formula  space group  method  result
Cu3Sn3S8  #166  r2SCAN meta-GGA  energy above hull 28 meV/atom; cohesive energy 3.65 eV/atom; states at Fermi level 0.25 per eV per atom; unenhanced Sommerfeld coefficient 8.4 mJ/(mol K²); density 4.82 g/cm³; formation energy with spin-orbit coupling -0.428 eV/atom
SrCa4Mg5  #123  r2SCAN meta-GGA  energy above hull 28 meV/atom; cohesive energy 1.94 eV/atom; states at Fermi level 0.79 per eV per atom; unenhanced Sommerfeld coefficient 18.7 mJ/(mol K²); density 1.89 g/cm³
LaPd3Sb2  #12  r2SCAN meta-GGA  energy above hull 0.0 meV/atom; cohesive energy 4.44 eV/atom; states at Fermi level 0.39 per eV per atom; unenhanced Sommerfeld coefficient 5.46 mJ/(mol K²); density 9.12 g/cm³; formation energy with spin-orbit coupling -0.876 eV/atom
Hf2SbAs  R3m  r2SCAN meta-GGA  energy above hull 52 meV/atom; cohesive energy 5.40 eV/atom; states at Fermi level 0.06 per eV per atom; unenhanced Sommerfeld coefficient 0.60 mJ/(mol K²); density 10.6 g/cm³; formation energy with spin-orbit coupling -0.870 eV/atom